Calculated properties

ZrTa(PO4)3 (R3c) | DFT-r2SCAN | phonon contribution to the entropy (T = 50 K) 24 J/(mol K) | phonon contribution to the entropy (T = 100 K) 78 J/(mol K) | phonon contribution to the entropy (T = 200 K) 190 J/(mol K) | phonon contribution to the entropy (T = 298 K) 287 J/(mol K) | phonon contribution to the entropy (T = 600 K) 512 J/(mol K) | phonon contribution to the entropy (T = 1000 K) 707 J/(mol K)
rhombohedral AlZnPSe (R3m, rhombohedral) | DFT-r2SCAN | phonon contribution to the entropy (T = 50 K) 10.4 J/(mol K) | phonon contribution to the entropy (T = 100 K) 34.4 J/(mol K) | phonon contribution to the entropy (T = 200 K) 78.8 J/(mol K) | phonon contribution to the entropy (T = 298 K) 112.0 J/(mol K) | phonon contribution to the entropy (T = 600 K) 177.2 J/(mol K) | phonon contribution to the entropy (T = 1000 K) 227.2 J/(mol K)
tetragonal Ge3O4 (P4_2/mbc, tetragonal) | DFT-r2SCAN | phonon contribution to the entropy (T = 50 K) 9.8 J/(mol K) | phonon contribution to the entropy (T = 100 K) 35.0 J/(mol K) | phonon contribution to the entropy (T = 200 K) 91.0 J/(mol K) | phonon contribution to the entropy (T = 298 K) 139.3 J/(mol K) | phonon contribution to the entropy (T = 600 K) 245.0 J/(mol K) | phonon contribution to the entropy (T = 1000 K) 330.4 J/(mol K)
triclinic potassium tetraamidozincate (K2Zn(NH2)4) (P-1, triclinic) | DFT-r2SCAN | phonon contribution to the entropy (T = 50 K) 28 J/(mol K) | phonon contribution to the entropy (T = 100 K) 84 J/(mol K) | phonon contribution to the entropy (T = 200 K) 182 J/(mol K) | phonon contribution to the entropy (T = 298 K) 261 J/(mol K) | phonon contribution to the entropy (T = 600 K) 430 J/(mol K) | phonon contribution to the entropy (T = 1000 K) 576 J/(mol K)
ZrIrSb (F-43m) | DFT-r2SCAN | phonon contribution to the entropy (T = 50 K) 8.4 J/(mol K) | phonon contribution to the entropy (T = 100 K) 32.7 J/(mol K) | phonon contribution to the entropy (T = 200 K) 73.8 J/(mol K) | phonon contribution to the entropy (T = 298 K) 101.4 J/(mol K) | phonon contribution to the entropy (T = 600 K) 152.1 J/(mol K) | phonon contribution to the entropy (T = 1000 K) 189.9 J/(mol K)
Sn(PO4)F (Pnma) | DFT-r2SCAN | phonon contribution to the entropy (T = 50 K) 9.1 J/(mol K) | phonon contribution to the entropy (T = 100 K) 32.9 J/(mol K) | phonon contribution to the entropy (T = 200 K) 81.9 J/(mol K) | phonon contribution to the entropy (T = 298 K) 123.9 J/(mol K) | phonon contribution to the entropy (T = 600 K) 219.8 J/(mol K) | phonon contribution to the entropy (T = 1000 K) 301.0 J/(mol K)
orthorhombic CuZr2Ge4 (Cmcm, orthorhombic) | DFT-r2SCAN | phonon contribution to the entropy (T = 50 K) 15.4 J/(mol K) | phonon contribution to the entropy (T = 100 K) 67.2 J/(mol K) | phonon contribution to the entropy (T = 200 K) 161.0 J/(mol K) | phonon contribution to the entropy (T = 298 K) 224.7 J/(mol K) | phonon contribution to the entropy (T = 600 K) 343.0 J/(mol K) | phonon contribution to the entropy (T = 1000 K) 431.2 J/(mol K)
Al5La3O12 garnet | DFT-r2SCAN | phonon contribution to the entropy (T = 50 K) 14 J/(mol K) | phonon contribution to the entropy (T = 100 K) 62 J/(mol K) | phonon contribution to the entropy (T = 200 K) 194 J/(mol K) | phonon contribution to the entropy (T = 298 K) 320 J/(mol K) | phonon contribution to the entropy (T = 600 K) 610 J/(mol K) | phonon contribution to the entropy (T = 1000 K) 852 J/(mol K)
hexagonal Laves phase Be2Fe | DFT-r2SCAN | phonon contribution to the entropy (T = 50 K) 0.6 J/(mol K) | phonon contribution to the entropy (T = 100 K) 5.1 J/(mol K) | phonon contribution to the entropy (T = 200 K) 22.2 J/(mol K) | phonon contribution to the entropy (T = 298 K) 39.9 J/(mol K) | phonon contribution to the entropy (T = 600 K) 81.9 J/(mol K) | phonon contribution to the entropy (T = 1000 K) 117.6 J/(mol K)
triclinic Na2BSO4F3 (P-1, triclinic) | DFT-r2SCAN | phonon contribution to the entropy (T = 50 K) 21 J/(mol K) | phonon contribution to the entropy (T = 100 K) 67 J/(mol K) | phonon contribution to the entropy (T = 200 K) 151 J/(mol K) | phonon contribution to the entropy (T = 298 K) 218 J/(mol K) | phonon contribution to the entropy (T = 600 K) 367 J/(mol K) | phonon contribution to the entropy (T = 1000 K) 495 J/(mol K)
IrVO5 (C2/c) | DFT-r2SCAN | phonon contribution to the entropy (T = 50 K) 9.1 J/(mol K) | phonon contribution to the entropy (T = 100 K) 31.5 J/(mol K) | phonon contribution to the entropy (T = 200 K) 81.9 J/(mol K) | phonon contribution to the entropy (T = 298 K) 126.7 J/(mol K) | phonon contribution to the entropy (T = 600 K) 226.8 J/(mol K) | phonon contribution to the entropy (T = 1000 K) 310.8 J/(mol K)
stillwellite-type PrGeBO5 (P3_1, trigonal) | DFT-r2SCAN | phonon contribution to the entropy (T = 50 K) 8.8 J/(mol K) | phonon contribution to the entropy (T = 100 K) 34.4 J/(mol K) | phonon contribution to the entropy (T = 200 K) 87.2 J/(mol K) | phonon contribution to the entropy (T = 298 K) 133.6 J/(mol K) | phonon contribution to the entropy (T = 600 K) 242.4 J/(mol K) | phonon contribution to the entropy (T = 1000 K) 336.0 J/(mol K)
cubic ZnBa2TeO6 (Fm-3m, cubic) | DFT-r2SCAN | phonon contribution to the entropy (T = 50 K) 17 J/(mol K) | phonon contribution to the entropy (T = 100 K) 66 J/(mol K) | phonon contribution to the entropy (T = 200 K) 161 J/(mol K) | phonon contribution to the entropy (T = 298 K) 237 J/(mol K) | phonon contribution to the entropy (T = 600 K) 392 J/(mol K) | phonon contribution to the entropy (T = 1000 K) 515 J/(mol K)
tetragonal BiIn2As (I-42d, tetragonal) | r2SCAN+rVV10 | phonon contribution to the entropy (T = 50 K) 37.6 J/(mol K) | phonon contribution to the entropy (T = 100 K) 80.4 J/(mol K) | phonon contribution to the entropy (T = 200 K) 140.0 J/(mol K) | phonon contribution to the entropy (T = 298 K) 177.6 J/(mol K) | phonon contribution to the entropy (T = 600 K) 246.0 J/(mol K) | phonon contribution to the entropy (T = 1000 K) 296.8 J/(mol K)
monoclinic FePO4F (C2/c, monoclinic) | r2SCAN+U | phonon contribution to the entropy (T = 50 K) 9.1 J/(mol K) | phonon contribution to the entropy (T = 100 K) 32.9 J/(mol K) | phonon contribution to the entropy (T = 200 K) 85.4 J/(mol K) | phonon contribution to the entropy (T = 298 K) 130.9 J/(mol K) | phonon contribution to the entropy (T = 600 K) 230.3 J/(mol K) | phonon contribution to the entropy (T = 1000 K) 312.9 J/(mol K)
tetragonal AgBa2SbO6 (I4/m, tetragonal) | DFT-r2SCAN | phonon contribution to the entropy (T = 50 K) 24 J/(mol K) | phonon contribution to the entropy (T = 100 K) 79 J/(mol K) | phonon contribution to the entropy (T = 200 K) 179 J/(mol K) | phonon contribution to the entropy (T = 298 K) 256 J/(mol K) | phonon contribution to the entropy (T = 600 K) 414 J/(mol K) | phonon contribution to the entropy (T = 1000 K) 537 J/(mol K)
β-lithium iodate (LiIO3) | DFT-r2SCAN | phonon contribution to the entropy (T = 50 K) 15.0 J/(mol K) | phonon contribution to the entropy (T = 100 K) 38.5 J/(mol K) | phonon contribution to the entropy (T = 200 K) 80.0 J/(mol K) | phonon contribution to the entropy (T = 298 K) 114.0 J/(mol K) | phonon contribution to the entropy (T = 600 K) 187.5 J/(mol K) | phonon contribution to the entropy (T = 1000 K) 248.0 J/(mol K)
Rb2NaVF6 (R-3m) | r2SCAN+U | phonon contribution to the entropy (T = 50 K) 30 J/(mol K) | phonon contribution to the entropy (T = 100 K) 96 J/(mol K) | phonon contribution to the entropy (T = 200 K) 211 J/(mol K) | phonon contribution to the entropy (T = 298 K) 294 J/(mol K) | phonon contribution to the entropy (T = 600 K) 457 J/(mol K) | phonon contribution to the entropy (T = 1000 K) 582 J/(mol K)
Ti4P3 (I-43d) | DFT-r2SCAN | phonon contribution to the entropy (T = 50 K) 5.6 J/(mol K) | phonon contribution to the entropy (T = 100 K) 34.3 J/(mol K) | phonon contribution to the entropy (T = 200 K) 105.7 J/(mol K) | phonon contribution to the entropy (T = 298 K) 162.4 J/(mol K) | phonon contribution to the entropy (T = 600 K) 275.8 J/(mol K) | phonon contribution to the entropy (T = 1000 K) 363.3 J/(mol K)
ScNb3(PO4)6 (R3) | DFT-r2SCAN | phonon contribution to the entropy (T = 50 K) 41 J/(mol K) | phonon contribution to the entropy (T = 100 K) 139 J/(mol K) | phonon contribution to the entropy (T = 200 K) 354 J/(mol K) | phonon contribution to the entropy (T = 298 K) 547 J/(mol K) | phonon contribution to the entropy (T = 600 K) 996 J/(mol K) | phonon contribution to the entropy (T = 1000 K) 1387 J/(mol K)
trigonal AlFeCu2O4 (P-3m1, trigonal) | r2SCAN+U | phonon contribution to the entropy (T = 50 K) 11.2 J/(mol K) | phonon contribution to the entropy (T = 100 K) 40.0 J/(mol K) | phonon contribution to the entropy (T = 200 K) 99.2 J/(mol K) | phonon contribution to the entropy (T = 298 K) 152.8 J/(mol K) | phonon contribution to the entropy (T = 600 K) 271.2 J/(mol K) | phonon contribution to the entropy (T = 1000 K) 368.0 J/(mol K)
BeP2O6 (P21/c) | DFT-r2SCAN | phonon contribution to the entropy (T = 50 K) 7.2 J/(mol K) | phonon contribution to the entropy (T = 100 K) 27.9 J/(mol K) | phonon contribution to the entropy (T = 200 K) 73.8 J/(mol K) | phonon contribution to the entropy (T = 298 K) 117.9 J/(mol K) | phonon contribution to the entropy (T = 600 K) 228.6 J/(mol K) | phonon contribution to the entropy (T = 1000 K) 329.4 J/(mol K)
monoclinic Rb2TeSe4 (C2/m, monoclinic) | r2SCAN+rVV10 | phonon contribution to the entropy (T = 50 K) 65.8 J/(mol K) | phonon contribution to the entropy (T = 100 K) 149.8 J/(mol K) | phonon contribution to the entropy (T = 200 K) 257.6 J/(mol K) | phonon contribution to the entropy (T = 298 K) 324.8 J/(mol K) | phonon contribution to the entropy (T = 600 K) 445.2 J/(mol K) | phonon contribution to the entropy (T = 1000 K) 534.1 J/(mol K)
TlCr3S5 (C2/m) | DFT-r2SCAN | phonon contribution to the entropy (T = 50 K) 34.2 J/(mol K) | phonon contribution to the entropy (T = 100 K) 83.7 J/(mol K) | phonon contribution to the entropy (T = 200 K) 182.7 J/(mol K) | phonon contribution to the entropy (T = 298 K) 258.3 J/(mol K) | phonon contribution to the entropy (T = 600 K) 405.9 J/(mol K) | phonon contribution to the entropy (T = 1000 K) 518.4 J/(mol K)
cubic Cr5GaSe8 (F-43m, cubic) | DFT-r2SCAN | phonon contribution to the entropy (T = 50 K) 41 J/(mol K) | phonon contribution to the entropy (T = 100 K) 143 J/(mol K) | phonon contribution to the entropy (T = 200 K) 325 J/(mol K) | phonon contribution to the entropy (T = 298 K) 452 J/(mol K) | phonon contribution to the entropy (T = 600 K) 687 J/(mol K) | phonon contribution to the entropy (T = 1000 K) 864 J/(mol K)